Calculated properties

Task: estimate the r2SCAN+rVV10 result for MnSbTe3 (Pnma).
Answer: energy above the hull (EAH) 25 meV atom⁻¹, cohesive energy (E_coh) 3.03 eV atom⁻¹, density of states at the Fermi energy 0.26 per eV per atom, unenhanced Sommerfeld coefficient γ 3.10 mJ/(mol K²), density ρ 6.29 g cm⁻³ and ΔH_f (incl. SOC) -0.270 eV atom⁻¹

Task: estimate the r²SCAN result for Y₄CTe (C2/c).
Answer: energy above the hull (EAH) 98 meV atom⁻¹, cohesive energy (E_coh) 5.05 eV atom⁻¹, density of states at the Fermi energy 0.65 per eV per atom, unenhanced Sommerfeld coefficient γ 9.24 mJ/(mol K²), density ρ 5.15 g cm⁻³ and ΔH_f (incl. SOC) -0.653 eV atom⁻¹

Q: What does PBEsol+DMFT give for ZrCo₂In (Immm)?
A: The coefficient of the T-linear term in the electronic heat capacity is 32.584 mJ/(mol K²).

Q: What does r²SCAN give for VWCrMn (F4̄3m)?
A: The energy above the hull (EAH) is 137 meV atom⁻¹, the cohesive energy (E_coh) is 4.81 eV atom⁻¹, the density of states at the Fermi energy is 0.36 per eV per atom, the unenhanced Sommerfeld coefficient γ is 3.36 mJ/(mol K²), the density ρ is 10.98 g cm⁻³ and the ΔH_f (incl. SOC) is 0.029 eV atom⁻¹.

Q: What does PBEsol with the coupling to phonons give for Cr2AlC MAX phase (P63/mmc)?
A: The electronic heat capacity coefficient γ_el is 8.02 mJ/(mol K²).
As measured, Cr2AlC (P63/mmc) has a Sommerfeld coefficient of 17.148 mJ/(mol K²) (Cr2AlC type, specific heat).

Task: estimate the r²SCAN result for Sr₆Ag₂S (P2₁/c).
Answer: energy above the hull (EAH) 59 meV atom⁻¹, cohesive energy (E_coh) 2.78 eV atom⁻¹, density of states at the Fermi energy 0.72 per eV per atom, unenhanced Sommerfeld coefficient γ 15.30 mJ/(mol K²) and density ρ 3.66 g cm⁻³

Task: estimate the PBEsol+DMFT result for PtNi₃SiGe (P6̄m2).
Answer: coefficient of the T-linear term in the electronic heat capacity 10.854 mJ/(mol K²)

Q: What does PBEsol+DMFT give for Ca₂CrO₄ (I4/mmm)?
A: The coefficient of the T-linear term in the electronic heat capacity is 37.212 mJ/(mol K²).

Task: estimate the r2SCAN+U result for CoPtIrO6 (P-31c).
Answer: heat capacity at 50 K and constant volume 24.3 J/(mol K), heat capacity at 100 K and constant volume 64.8 J/(mol K), heat capacity at 200 K and constant volume 127.8 J/(mol K), heat capacity at 298 K and constant volume 166.5 J/(mol K), heat capacity at 600 K and constant volume 206.1 J/(mol K) and heat capacity at 1000 K and constant volume 217.8 J/(mol K)

Task: estimate the r²SCAN result for Ba₃Tm₂OsO₉ (P3̄m1).
Answer: energy above the hull (EAH) 0.0 meV atom⁻¹, density of states at the Fermi energy 0.38 per eV per atom, unenhanced Sommerfeld coefficient γ 13.3 mJ/(mol K²), density ρ 8.03 g cm⁻³, total magnetic moment without the 4f contribution 2 μB per formula unit and ΔH_f (incl. SOC) -2.966 eV atom⁻¹

Q: What does r²SCAN give for RbCuGaF₆ (C2)?
A: The vibrational entropy at 50 K is 32.4 J/(mol K), the vibrational entropy at 100 K is 84.6 J/(mol K), the vibrational entropy at 200 K is 178.2 J/(mol K), the vibrational entropy at 298 K is 249.3 J/(mol K), the vibrational entropy at 600 K is 393.3 J/(mol K) and the vibrational entropy at 1000 K is 504.9 J/(mol K).

Task: estimate the a learned potential, harmonic, on a structure that the potential relaxed and DFT didn't result for Ba₄SI₃ (R3̄m).
Answer: MLIP ratio of the top to the bottom of the first phonon gap (1 if gapless) 1.55, zero-point energy from a machine-learned potential 17.4 meV atom⁻¹ and vibrational contribution to the entropy at T = 298 K (ML potential) 387.2 J/(mol K)

Task: estimate the r²SCAN result for V₂CP MAX phase.
Answer: vibrational entropy at 50 K 1.2 J/(mol K), vibrational entropy at 100 K 9.2 J/(mol K), vibrational entropy at 200 K 38.0 J/(mol K), vibrational entropy at 298 K 64.8 J/(mol K), vibrational entropy at 600 K 124.8 J/(mol K) and vibrational entropy at 1000 K 173.2 J/(mol K)

Q: What does PBEsol+DMFT give for the (010) surface of VNiGe (Pnma) (3.6 Å film)?
A: The coefficient of the T-linear term in the electronic heat capacity is 9.639 mJ/(mol K²).

Q: What does r²SCAN give for YPt₂Ge₂ (C2/m)?
A: The energy above the hull (EAH) is 38 meV atom⁻¹, the cohesive energy (E_coh) is 5.56 eV atom⁻¹, the density of states at the Fermi energy is 0.35 per eV per atom, the unenhanced Sommerfeld coefficient γ is 4.15 mJ/(mol K²), the density ρ is 11.14 g cm⁻³ and the ΔH_f (incl. SOC) is -0.892 eV atom⁻¹.

Q: What does r²SCAN give for Cu₈P (I4/mmm)?
A: The energy above the hull (EAH) is 46 meV atom⁻¹, the cohesive energy (E_coh) is 3.83 eV atom⁻¹, the density of states at the Fermi energy is 0.31 per eV per atom, the unenhanced Sommerfeld coefficient γ is 6.48 mJ/(mol K²) and the density ρ is 8.60 g cm⁻³.